BaMg2P2 (space group I4/mmm)
functional: r²SCAN
G_H: 25.88 GPa
polycrystalline Young's modulus (Hill): 65.98 GPa
elastic modulus C11: 119.8 GPa
elastic modulus C12: 11.00 GPa
elastic modulus C13: 25.08 GPa

K2NiF4-type Sr₂TiO₄
functional: r²SCAN
Fröhlich binding energy for holes: 276 meV
Fröhlich binding energy for electrons: 194 meV

orthorhombic AuLi₂ (space group #71)
functional: DFT-LDA
remark: doubtful: it includes the strain energy of another functional's geometry
ΔE_f: -0.47 eV/atom

SrMnRuAs2 (space group I-4m2), (103) surface, ending in half a plane of Mn over As
functional: r²SCAN
work function φ: 3.57 eV

LaPtGe3 (space group I4mm), (100) surface, 4.5 Å film
functional: r²SCAN+SOC
average DOS within approximately ±0.2 eV of the Fermi level: 0.436 states/eV per atom

monoclinic K₂Cu₂NiF₆ (space group #12)
functional: r²SCAN+U
VB1–VB2 splitting in the spin channel of the VBM: 0.00 eV

orthorhombic YGa₃Al₂N₆ (space group #21)
functional: r²SCAN
calculated density: 5.003 g cm⁻³
average nearest-neighbor distance: 1.950 Å
lattice constant a: 4.561 Å
lattice constant b: 13.79 Å
lattice parameter c: 4.603 Å
average nearest-neighbor distance at the 4-coordinate Y site: 2.190 Å

Ag2Bi2O2SeS (space group P4mm)
functional: r²SCAN+SOC
remark: The undoped crystal's own electrons and holes change the coefficient by 10 μV/K or more up to 10¹⁸ per cm³ at 600 K and up to 10¹⁹ at 900 K, and the second set's often at heavier doping and lower temperature too. Those values, of which some even have their sign reversed, hang on the gap, and on giving electrons and holes the same relaxation time. r2SCAN usually makes a gap too narrow. HSE06 gives these bands a gap of 0.92 eV
thermopower S (undoped, a direction, 300 K): -286 μV K⁻¹
thermopower S (undoped, a direction, 600 K): -183 μV K⁻¹
thermopower S (undoped, a direction, 900 K): -156 μV K⁻¹
c-axis Seebeck coefficient α_c (undoped, T = 300 K): -373 μV K⁻¹
c-axis Seebeck coefficient α_c (undoped, T = 600 K): -222 μV K⁻¹
c-axis Seebeck coefficient α_c (undoped, T = 900 K): -146 μV K⁻¹

rhombohedral Cd₈S₆SeTe (space group #160), -1% axial strain in the [0001] direction
functional: Stillinger-Weber (force field)
lowest ω_opt(Γ) (< 0 if imaginary): 29.53 cm^-1

monoclinic Al₂Ge₅O₁₃ (space group #15), gap: G0W0, wavelength: 589, thickness: 500
functional: r²SCAN+rVV10 with independent particles and G0W0's gap
polarization-dependent absorption edge shift: 0.50 eV
absorption coefficient at 589 nm: 0.00 per μm
theoretical maximum solar cell efficiency for a film 500 nm thick: 0.0 %
high-frequency dielectric constant ε_∞ in the independent-particle approximation: 3.34
Abbe's number: 73.3

tetragonal Sr₅Ni₂Sb (space group #140)
functional: r²SCAN
density of states at the Fermi level with spin-orbit coupling: 0.67 per eV per atom

orthorhombic MgAl₂S₄(121) (space group #62)
functional: r²SCAN+rVV10
surface energy per unit area: 0.76 J/m^2

orthorhombic Zr₁₁Ni₄Zn₉ (space group #65)
functional: r²SCAN
electron occupation of the 4d subshell per zirconium atom: 3.4
occupied Zr 4d band center relative to the Fermi level: -1.97 eV
electron occupation of the 3d subshell per nickel atom: 8.8
occupied Ni 3d band center relative to the Fermi level: -2.69 eV
electron occupation of the 3d subshell per zinc atom: 9.9
occupied Zn 3d band center relative to the Fermi level: -7.19 eV

orthorhombic SrNp₂F₁₁ (space group #72)
functional: r²SCAN+U
N_4d(E_F) of Sr in states/(eV·Sr atom): 0.014
N_6d(E_F) of Np in states/(eV·Np atom): 0.012
N_5f(E_F) of Np in states/(eV·Np atom): 2.40
N_2p(E_F) of F in states/(eV·F atom): 0.077

tetragonal SrRh₂InSi (space group #129)
functional: r²SCAN
absolute value of the nuclear quadrupole coupling constant of indium: 68.5 MHz
highest NQR transition frequency for In: 11.4 MHz
electric field gradient (EFG) V_zz at silicon nuclei: -2.74 ×10²¹ V/m²
EFG asymmetry (Si): 0.00

monoclinic Sr₂ScZrO₆ (space group #14), neutral Zr monovacancy (V_{Zr}), cell size N_atoms = 40
functional: HISS
average DOS within approximately ±0.4 eV of the Fermi level: 0.587 states/eV per atom